According to r2SCAN meta-GGA, V_Cl (q = 0) (site 2 of 3) in La4InCl5 in C2/m, No. 12 (30 atoms per supercell, pure elements as reference) has a formation energy of 4.6 eV. At the r2SCAN+D3(BJ) level, Y2In2S in R-3m, No. 166 (under biaxial strain of +2% in the (0001) plane) shows a volume of 27 Å³/atom. At the r2SCAN+rVV10 level, the Mo(110)/YTaO4(010) (M′-fergusonite structure) interface (remark: this method failed a lab check: a work of adhesion's change between two substrates) shows a work of separation of 1.37 J/m², a work of adhesion (at most twice the metal's surface energy) of 1.37 J/m² and a contact angle of 126 degrees. According to r2SCAN meta-GGA, V3Ir2Pt in Imma, No. 74 has a states at the Fermi level per eV per atom of its element (V 3d) of 1.06, a states at the Fermi level per eV per atom of its element (Ir 5d) of 0.30 and a states at the Fermi level per eV per atom of its element (Pt 5d) of 0.20. At the r2SCAN meta-GGA level, Zr5Ga2Sb in I4/mcm, No. 140 shows a mean Bader basin volume (Zr) of 18.1 Å³, a mean Bader basin volume (Ga) of 22.7 Å³ and a mean Bader basin volume (Sb) of 31.1 Å³. According to r2SCAN+U, the (110) magnesium chromite surface in Fd-3m, No. 227 (half a layer of O termination above half a layer of Cr, half a layer of O and MgCrO2, from the bulk band edges) has a surface electron affinity of 2.6 eV. At the r2SCAN+rVV10 level, 6R-lead iodide shows a nearest neighbours (Pb–I) of 3.24 Å. According to r2SCAN+U and r2SCAN, Na2NiO2 in Cmc21, No. 36 has a strongest Raman line of 484 cm-1, a strongest Raman line percent of area of 15, a strongest Raman line efficiency of 56 ×10⁻⁹ per cm per sr, a total Raman efficiency of 370 ×10⁻⁹ per cm per sr and a mean electronic permittivity of 3.70. At the r2SCAN meta-GGA level, stannite Cu2CdSiTe4 shows a density of 5.78 g/cm³, an energy above competing phases of 10 meV/atom and a cohesive energy of 3.06 eV/atom. As measured, Cu2CdSiTe4 (I-42m) has a density of 5.8811 g/cm³ (tetragonal, calculated from X-ray cell). According to r2SCAN+rVV10, PtBrCl3 in Cc has a field gradient Vzz (Br) of 79.6 ×10²¹ V/m², a field gradient's asymmetry (Br) of 0.07, a quadrupole coupling size (Br) of 595 MHz and a highest NQR line (Br) of 297 MHz. According to r2SCAN+rVV10, beta-tin selenide in Cmcm, No. 63 has an electrons per atom (filled shells, Sn 5s) of 1.8, a band centre from the valence band top (filled shells, Sn 5s) of -6.05 eV, an electrons per atom (filled shells, Sn 5p) of 1.8, an electrons per atom (filled shells, Se 4p) of 4.5 and a band centre from the valence band top (filled shells, Se 4p) of -3.05 eV. At the r2SCAN meta-GGA level, ordered Hf0.5Zr0.5Zn in Fm-3m, No. 225 shows a nearest neighbours (Hf–Zn) of 2.86 Å and a nearest neighbours (Zr–Zn) of 2.86 Å. According to r2SCAN+rVV10, tin monoxide in Pmn21, No. 31 (applied [100]–[010] shear of +0.75%) (remark: without LO-TO splitting) has a highest zone-center phonon of 527 cm-1. According to r2SCAN+rVV10 with HSE06 band edges, the Ba(110)/KBr(001) (rock salt structure) interface has an electron barrier of 0.45 eV. At the r2SCAN meta-GGA level, Ti2TaBi in P4/mmm, No. 123 shows a shear modulus of 67.9 GPa, a Young's modulus of 174 GPa, a Poisson ratio of 0.28, a density of 10.7 g/cm³, a hydrostatic bulk modulus of 131 GPa and a universal anisotropy index of 0.09. At the HSE06 hybrid DFT level, LiFeGeO4 in Imma shows a magnetic moment of 0.7 μB/atom.